Computed values

HSE06 + spin-orbit coupling run on Ba3ScTe5 (barium scandium telluride) (P6_3/mcm, #193), hole transport finished: thermopower S with 1e+18 carriers/cm³ at 300 K = -1 uV/K, thermopower S with 1e+19 carriers/cm³ at 300 K = -1 uV/K, thermopower S with 1e+20 carriers/cm³ at 300 K = -2 uV/K, thermopower S with 1e+21 carriers/cm³ at 300 K = 0 uV/K
DFT (r2SCAN) run on a-GeSiSbSe (atomic ratio Ge:Si:Sb:Se = 13:20:25:42) (remark: a learned potential made the glass) finished: static relative permittivity εr = 14.696
r2SCAN + spin-orbit coupling run on Hf2Ni3Rh3 intermetallic (Pmmm, #47) finished: m_orb(Hf) for M ∥ b = -0.005 μB
DFT (r2SCAN) run on Nd2O3 (neodymium oxide) (Ia-3, #206) finished: 5d-projected electron count per Nd site in the occupied bands = 1.2, band center ε_5d − E_VBM of occupied Nd states = -1.69 eV, 2p-projected electron count per O site in the occupied bands = 4.9, band center ε_2p − E_VBM of occupied O states = -1.13 eV
r2SCAN+rVV10 shifted to the HSE06 gap run on Rb3NdAc2Te6 (rubidium neodymium actinium telluride) (C2/m, #12) (remark: 4f levels left out) finished: theoretical energy difference ΔE (absorption onset minus band gap) = 0.47 eV, direct absorption edge (α = 10 μm⁻¹) = 2.94 eV, direct absorption coefficient at 589 nm = 0.00 per μm, maximum theoretical PV efficiency for a 0.5-micrometer-thick absorber (direct absorption only) = 5.8 %
HSE06 + spin-orbit coupling run on ZnWN2 (zinc tungsten nitride) (P6_3mc, #186), hole transport finished: thermopower S with 1e+18 carriers/cm³ at 300 K = 397 uV/K, thermopower S with 1e+19 carriers/cm³ at 300 K = 205 uV/K, thermopower S with 1e+20 carriers/cm³ at 300 K = 61 uV/K
DFT (r2SCAN) run on Ag3Sb4F24 (I-43d, #220) finished: net magnetization = 0.03 μB/atom
DFT (r2SCAN) run on Zn(OH)F (Pnma) finished: principal component of the electric field gradient at the fluorine site = -5.09 ×10²¹ V/m², fluorine electric field gradient (EFG) asymmetry parameter = 0.45